Q: What does r²SCAN+rVV10 give for triclinic C<sub>30</sub>H<sub>32</sub>N<sub>2</sub>O<sub>8</sub> (P-1)?
A: The closest H–N contact distance is 1.03 Å, the closest C–H contact distance is 1.08 Å, the closest C–O contact distance is 1.23 Å, the closest C–N contact distance is 1.35 Å and the nearest-neighbour C–C distance is 1.38 Å.